Calculated properties

- Mg$_{15}$Si (space group P-6m2), neutral Mg monovacancy (site 2 of 5), 48 atoms per supercell: TM near-Fermi-level density of states (DOS, window half-width ≈ 0.4 eV) 0.404 states/eV per atom
- CaTi$_{2}$O$_{5}$ (space group Pbam), CB electrons: r2SCAN+SOC Seebeck coefficient α for a doping density of 1e+18/cm³ at 600 K -757 uV/K, Seebeck coefficient α for a doping density of 1e+19/cm³ at 600 K -559 uV/K, Seebeck coefficient α for a doping density of 1e+20/cm³ at 600 K -361 uV/K, Seebeck coefficient α for a doping density of 1e+21/cm³ at 600 K -164 uV/K
- Ca$_{2}$Mg$_{2}$Au$_{4}$AlGa (space group C222), (010) biaxial strain, ε = -3%: rev-vdW-DF2 (remark: doubtful) near-Fermi-level density of states (DOS, window half-width ≈ 0.2 eV) 0.407 states/eV per atom
- Ag$_{2}$HgSnSTe$_{3}$ (space group Cm): DFT-PBEsol cell length a 8.743 Å, lattice parameter b 8.919 Å, c-axis lattice parameter 7.570 Å, volumetric mass density 6.500 g/cm3, ⟨d$_{NN}$⟩ 2.593 Å, lattice angle β of the conventional cell 124.7 deg
- RuScCa2O6 (space group P21/c): DFT-HSE06 ε$_{∞}$ 5.18, optical refractive index 2.28, Δn 0.034, reflectivity below the band gap 0.152, electronic dipole polarizability 16.4 Å³ per formula unit
- ScHf (space group P-6m2): DFT-r2SCAN RMS Fermi velocity v$_{F}$,rms 3.09 10⁵ m/s, plasma frequency along the a axis 3.44 eV, plasma frequency ω$_{p}$ along b 3.44 eV, ω$_{p}$ (E ∥ c) 3.50 eV
- UMo$_{2}$O$_{8}$ (space group Pban): r2SCAN+U average Bader volume of U 15.1 Å^3, average Bader volume of Mo 9.5 Å^3, average Bader volume of O 14.6 Å^3
- CdAlSbS (space group R3m): r2SCAN+rVV10 volumetric mass density 4.51 g/cm3, signed distance to the hull of all other phases (positive above) 37 meV atom⁻¹, atomization energy per atom 3.28 eV atom⁻¹
- film of monoclinic Cu$_{6}$Sn$_{5}$(001) on cubic AlP(100): r2SCAN+rVV10 minimum interfacial distance 2.25 Å, dipole-induced potential shift at the interface -0.31 eV
- Cs3KTc2O8 (space group C2/m): DFT-r2SCAN saturation magnetic polarisation J$_{s}$ 0.077 T
- SrCa$_{8}$Ir$_{2}$ (space group C2/m): DFT-r2SCAN width of the energy range where the principal components of Re ε differ in sign 0.00 eV, average imaginary part of the interband relative permittivity (800–2500 nm) 31
- YNbON$_{2}$ (space group Pmc2$_{1}$): DFT-r2SCAN volume 13 Å³ per atom
- YScTe$_{3}$ (space group P2$_{1}$/m): r2SCAN+rVV10 stiffness matrix element C$_{46}$ 2.7 GPa
- silver hexafluorotitanate (space group P-31m), Mn incorporated on the Ag sublattice, 1 of 6 replaced: DFT-r2SCAN total magnetic moment per cell 4.01 μ_B, maximum atom-resolved spin moment 4.618 μ_B
- La$_{6}$Sb$_{2}$PSe$_{3}$ (space group C2/m): r2SCAN+rVV10 ħω_p 3.05 eV, square root of the mean-square Fermi velocity 5.21 ×10⁵ m/s, ρλ 29.1 ×10⁻¹⁶ Ω m², ħω_p,min 2.69 eV, ω$_{p}$,max 3.38 eV, product of resistivity and electron mean free path along the most favourable axis 24.5 ×10⁻¹⁶ Ω m²
- vaterite calcium carbonate (Ama2 model): DFT-HSE06 enthalpy of formation -2.3 eV atom⁻¹ [measured: CaCO3 (limestone (calcite), R-3c): formation enthalpy = -1206.9 kJ/mol (298.15 K)]